DFT results

indium(II) sulfide (InS) (Pnma) was studied in DFT (r2SCAN), where its volume of the conventional unit cell equals 187.3 Å³, its number of atoms in the cell equals 8 and its volume per atom equals 23.41 Å³.
BeS2Zn (Pmn2_1) was studied in DFT (LDA), where its unit cell volume (Z = 2) equals 129.0 Å³.
Within PET-OMAD-S (machine-learned potential), SSeZn2 (P-4m2) is found to have a conventional cell volume of 82.95 Å³, a number of formula units Z of 1 and a volume per atom of 20.74 Å³.
Within SevenNet-l3i5 (machine-learned potential), V2SiSb3 (P-4m2) is found to have a unit cell volume of 112.0 Å³ and a number of formula units Z of 1.
SrGa2Sn3 (Pmc21) was studied in DFT (r2SCAN), where its unit cell volume equals 664.8 Å³ and its number of atoms in the cell equals 24.
Within r²SCAN+rVV10, As4In2MgSn (I-42m) is found to have a cell volume V of 443.5 Å³ and a number of atoms in the cell of 16.
Within AM05+U, Cu2GaO4Sc (P-3m1) is found to have a volume of the conventional unit cell (Z = 1) of 94.44 Å³.
CrS2Sb (C2/m) was studied in SevenNet-l3i5 (machine-learned potential), where its volume of the conventional unit cell equals 164.0 Å³ and its number of formula units Z equals 2.
Within DFT (r2SCAN), Pb16MnZr15O48 (P1) is found to have a volume of the conventional unit cell (Z = 1) of 1146 Å³ and a volume per atom of 14.33 Å³.
Within r²SCANh, In2Mo3O12 (Pbcn) is found to have a cell volume (68 atoms) of 1254 Å³.
BCoW (Pnma) was studied in SevenNet-0 (machine-learned potential), where its volume of the unit cell (12 atoms) equals 124.0 Å³.
CuMgGaCl6 (Cc) was studied in DFT (r2SCAN), where its volume of the unit cell equals 1350 Å³ and its number of atoms in the cell equals 36.
pyrite-type OsS2 (Pa-3) was studied in revPBE+D3, where its volume of the unit cell (12 atoms) equals 174.7 Å³.
Se4SnTi (C2/m) was studied in PBE+D3(BJ), where its unit-cell volume equals 279.3 Å³ and its number of formula units Z equals 2.
Co4SiGe3 (Pm) was studied in DFT (LDA), where its unit cell volume equals 96.86 Å³ and its number of atoms in the cell equals 8.
Within hybrid DFT (HSE06), FeGaInMn (Pmmm) (remark: doubtful) is found to have a unit cell volume of 66.67 Å³ and a number of atoms in the cell of 4.